Calculated properties

r2SCAN meta-GGA predicts that Tl6UO12 [R-3] has a formation energy per atom of -1.29 eV atom⁻¹.
r²SCAN shifted to the HSE06 gap predicts that SrZnSbF [P4/nmm, no. 129] has a calculated optical absorption onset relative to E_g of 2.07 eV, a direct optical absorption onset E_onset at 10 μm⁻¹ of 2.81 eV, a direct absorption coefficient at 589 nm of 0.22 per μm and a limiting efficiency of a 0.5-micrometre-thick solar cell based on the direct absorption spectrum of 1.9 %.
r²SCAN+rVV10 predicts that BaPdSb2 [Cmcm] has a Pd–Sb nearest-neighbor distance of 2.67 Å and a Ba–Sb nearest-neighbor distance of 3.61 Å.
r2SCAN meta-GGA predicts that Pt2B [Pnnm] has a ratio of absorption cross-section to particle volume for a small sphere suspended in water at wavelengths of 400 to 700 nm of 13 μm²/μm³ and a ratio of absorption cross-section to particle volume for a small sphere suspended in water at wavelengths of 700 to 1350 nm of 7.4 μm²/μm³.